DFT results

Formula, Space group, System, Method, Remark, Absolute Seebeck coefficient S(T = 900 K) at doping level N = 1e+18 cm⁻³ [μV K⁻¹], Absolute Seebeck coefficient S(T = 900 K) at doping level N = 1e+19 cm⁻³ [μV K⁻¹], Absolute Seebeck coefficient S(T = 900 K) at doping level N = 1e+20 cm⁻³ [μV K⁻¹], Absolute Seebeck coefficient S(T = 900 K) at doping level N = 1e+21 cm⁻³ [μV K⁻¹]
La2ScTaO7, Imma, valence-band holes, r2SCAN+SOC, -, 770, 571, 374, 181
Dion–Jacobson RbLaNb2O7, Imma, valence-band holes, r2SCAN+SOC, "The holes are so heavy that they may hop rather than move in bands, which the calculation assumes", 859, 661, 463, 268